First-principles data

[r2SCAN+rVV10] NpO2I (P21/m): electron effective mass = 5.10 m_e
[LDA (VWN)] ordered Ta0.5Nb0.5S2 (P-3m1), periodic 1/1 multilayer: D(E) averaged from about 0.4 eV below to about 0.4 eV above EF = 0.501 states/eV per atom